* AlPSe3 in C2/m, no. 12: HSE06+D3(BJ) volume of the unit cell 480.2 Å³, number of formula units Z 4, volume per atom 24.01 Å³
* CdSbTe2Cl in C2/m, no. 12: HISS unit cell volume 638.7 Å³, number of formula units Z 4
* CaF2 in Fm-3m, no. 225: DFT-PBEsol cell volume V (12 atoms) 159.8 Å³
* SrCa7Mg5 in Imm2, no. 44: DFT-r2SCAN volume of the conventional unit cell (26 atoms) 921.4 Å³, volume per atom 35.44 Å³
* CaCu4P2 in R-3m, no. 166: DFT-r2SCAN volume of the unit cell (hexagonal axes, 21 atoms) 309.1 Å³
* YAgOTe in R-3m, no. 166: MACE-MPA-0 (machine-learned potential) cell volume (hexagonal axes) 511.0 Å³, number of atoms in the cell 24, volume per atom 21.29 Å³
* WGeSiO6 in P2, no. 3: DFT-PBE unit cell volume 148.1 Å³, number of atoms in the cell 9, volume per atom 16.46 Å³
* SrMgZrPt2 in I-4m2: MACE-MPA-0 (machine-learned potential) cell volume V 234.6 Å³, number of formula units Z 2